When monoclinic InPS₃ [C2/m] is calculated with HSE06+D3(BJ), the lowest ω_opt(Γ) (< 0 if imaginary) is -261.8 cm⁻¹.
When NbPd6Au2 [P42/mnm] is calculated with r2SCAN, the principal EFG component V_zz at the Nb site is -1.73 ×10²¹ V/m², the η of the EFG at Nb is 0.77, the size of the Nb NMR quadrupolar coupling C_Q is 13.4 MHz and the highest Nb NQR frequency is 2.13 MHz.
We ran r2SCAN on hexagonal KAg₅S₃ [P6̄2c] and found that its E_above_hull is 0.0 meV atom⁻¹, its cohesive energy is 3.08 eV per atom and its ρ is 5.49 g/cm3.
When tetragonal CrHfTaO₆ [P4₂nm] (for T = 300 K) is calculated with r²SCAN+U, the median MFP of heat-carrying phonons is 70 nm, the median speed of heat-carrying phonons is 3.2 km/s and the median phonon scattering time for heat-carrying modes is 18 ps.
When cubic HfCo₂Zn [Fm3̄m] is calculated with r2SCAN, the interband contribution to ε_2 at 0.5 eV is 56, the interband contribution to ε_2 at 0.75 eV is 34, the interband contribution to ε_2 at 1 eV is 34, the interband contribution to ε_2 at 1.25 eV is 27, the interband contribution to ε_2 at 1.5 eV is 26 and the interband contribution to ε_2 at 2 eV is 21.
We ran r2SCAN on BiSc3S6 [P21/m] (remark: without LO-TO splitting) and found that its maximum zone-center phonon frequency (no LO-TO splitting) is 355 cm⁻¹.
We ran r2SCAN on hexagonal Y₃Ni₂IrIn₃ [P6̄2m] and found that its average Bader charge of Y is 1.62 e, its average Bader charge of Ni is -1.31 e, its average Bader charge of Ir is -1.68 e and its average Bader charge of In is -0.19 e.
When amorphous Y0.6Nb0.4O1.9 on GaAs is calculated with r2SCAN (remark: a learned potential made the glass; this method failed its lab check), the gate insulator density ρ_ins is 4.662 g/cm3 and the ε_inf (insulator) is 3.880.
We ran r2SCAN on cubic Pd₃Cu [Pm3̄m] and found that its Fermi-level density of states is 1.08 per eV per atom.
We ran r²SCAN + spin-orbit coupling on monoclinic Cu₂HgSiTe₃S [Cm] (remark: The undoped crystal's own electrons and holes change the coefficient by 10 μV/K or more up to 10¹⁸ per cm³ at 300 K, up to 10¹⁹ at 600 K and up to 10²⁰ at 900 K, and the second set's often at heavier doping and lower temperature too. Those values, of which some even have their sign reversed, hang on the gap, and on giving electrons and holes the same relaxation time. r2SCAN usually makes a gap too narrow. HSE06 gives these bands a gap of 0.70 eV) and found that its thermoelectric power of the undoped crystal at 300 K with density-of-states scattering is -248 uV/K, its thermoelectric power of the undoped crystal at 600 K with density-of-states scattering is -174 uV/K and its thermoelectric power of the undoped crystal at 900 K with density-of-states scattering is -141 uV/K.
When ZrMoMn [Imma] is calculated with r2SCAN, the mean Bader atomic volume of zirconium is 15.1 Å3, the mean Bader atomic volume of molybdenum is 20.2 Å3 and the mean Bader atomic volume of manganese is 15.4 Å3.
When tetragonal Sc₄Sb₂N [I4/mmm] is calculated with r2SCAN, the elastic constant C11 is 174 GPa, the elastic constant C12 is 41.0 GPa, the elastic constant C13 is 54.2 GPa, the elastic constant C33 is 184 GPa, the elastic constant C44 is 29.3 GPa and the elastic constant C66 is 69.1 GPa.
We ran HSEsol on rhombohedral KLaO₂ [R3̄m] and found that its formation energy from the elements is -2.75 eV per atom.
When orthorhombic SrCuO₂ is calculated with r2SCAN, the mean local plus induced spin moment per Cu atom is 0.61 μB.
When electrons in Ag2CuSbS4 [I-42m] is calculated with r²SCAN + spin-orbit coupling (remark: The undoped crystal's own electrons and holes change the coefficient by 10 μV/K or more up to 10¹⁸ per cm³ at 300 K, up to 10¹⁹ at 600 K and up to 10²⁰ at 900 K, and the second set's often at heavier doping and lower temperature too. Those values hang on the gap, and on giving electrons and holes the same relaxation time. r2SCAN usually makes a gap too narrow. HSE06 gives these bands a gap of 0.68 eV), the Seebeck coefficient at 900 K and a carrier concentration of 1e+18 cm⁻³ is -63 uV/K, the Seebeck coefficient at 900 K and a carrier concentration of 1e+19 cm⁻³ is -79 uV/K and the Seebeck coefficient at 900 K and a carrier concentration of 1e+20 cm⁻³ is -148 uV/K.
When tetragonal LaOTeSe₂ [P4/nmm] is calculated with r2SCAN, the average on-site force constant of La is 166 N/m, the average on-site force constant of O is 123 N/m, the average on-site force constant of Te is 102 N/m and the average on-site force constant of Se is 73 N/m.
When a copper interstitial in monoclinic Na₂Cu₄S₃ [C2/m] (under the most favorable growth conditions for the defect) is calculated with r²SCAN with HSE06 band edges (remark: further charges may be stable), the E_form (E_F at midgap) is 1.01 eV.
When monoclinic Zr₂TiNi₄P₄ [Pm] is calculated with r2SCAN, the volume-normalized absorption cross section of a small nanosphere in water (400–700 nm) is 14 μm²/μm³ and the volume-normalized absorption cross section of a small nanosphere in water (700–1350 nm) is 4.1 μm²/μm³.
When the TaP(001) [I4₁md]/Cr₃C(001) [Pnma] interface is calculated with r²SCAN+rVV10, the minimum distance across the interface d_min is 2.39 angstrom and the contact potential across the interface is 0.0538 eV.
We ran r²SCAN+U on CrSiF6 [P-1] and found that its 300 K effective density of valence-band states N_V is 1.7e+21 cm^-3 and its spacing between the uppermost valence band and the next one of like spin is 0.98 eV.
We ran PBEsol on orthorhombic TlInS [Cmcm] ((001) biaxial strain, ε_∥ = -2.4%, ε_⊥ = 0) and found that its lowest ω_opt(Γ) (< 0 if imaginary) is 31.15 cm⁻¹.
When monoclinic K₂PBr₅ [C2] is calculated with PBEsol, the average high-frequency dielectric constant is 3.127 and the directionally averaged long-wavelength refractive index is 1.768.
We ran r2SCAN on orthorhombic Ca₂Mg₃Cu₂ [Cmmm] and found that its calculated energy gap is 0.00 eV.
In experiments on unstrained MgSO4 (phase not stated), the refractive index is 1.58 (powder, filler pigment). We ran HSE06+BSE on MgSO4 [I-4] (+1% uniaxial strain along [001]) and found that its binding energy of the lowest Q = 0 exciton is 2.026 eV and its refractive index at 589 nm including excitonic effects is 1.492.